{"compound": "HfScAuGa", "space_group": "F-43m", "method": "GGA-PBEsol", "unit cell volume [Å³]": 297.6, "number of formula units Z": 4}
{"compound": "tetragonal Nb4Hf3Sr2Ba2O15", "space_group": "#123", "method": "r²SCAN", "cell volume [Å³]": 356.7, "number of formula units Z": 1}
{"compound": "monoclinic CuKCsBr4", "space_group": "#11", "method": "r2SCAN+rVV10", "volume of the conventional unit cell (14 atoms) [Å³]": 462.7, "volume per atom [Å³]": 33.05}
{"compound": "monoclinic W2Ti9O24", "space_group": "#5", "method": "r2SCAN+rVV10", "volume of the conventional unit cell (70 atoms) [Å³]": 805.7}
{"compound": "Mg4Si3GeN8", "space_group": "P1", "method": "LDA", "unit cell volume [Å³]": 171.1, "number of formula units Z": 1}
{"compound": "delta-TiH2", "space_group": "#225", "method": "r²SCAN", "volume of the unit cell [Å³]": 85.78, "number of atoms in the cell": 12}
{"compound": "trigonal SnSi3O8", "space_group": "#156", "method": "MACE-MPA-0 (machine-learned potential)", "unit cell volume [Å³]": 237.2, "number of formula units Z": 1, "volume per atom [Å³]": 19.76}
{"compound": "orthorhombic SnBeCTe", "space_group": "#24", "method": "r²SCAN", "cell volume V [Å³]": 310.8, "number of formula units Z": 4}
{"compound": "YScCu2O4", "space_group": "P-3m1", "method": "r²SCAN", "unit cell volume (8 atoms) [Å³]": 112.3, "volume per atom [Å³]": 14.04}
{"compound": "Au2InSn2Si3", "space_group": "Pmma", "method": "r²SCAN", "cell volume (16 atoms) [Å³]": 371.0, "volume per atom [Å³]": 23.19}
{"compound": "cubic BiNaRbKF6", "space_group": "#216", "method": "SevenNet-l3i5 (machine-learned potential)", "unit cell volume (Z = 4) [Å³]": 755.5}
{"compound": "In3B2AlSb6", "space_group": "C222", "method": "SevenNet-0 (machine-learned potential)", "remark": "doubtful: it relaxed to a cell whose proportions differ from the given one's by over 8%", "unit cell volume [Å³]": 671.2, "number of formula units Z": 2, "volume per atom [Å³]": 27.96}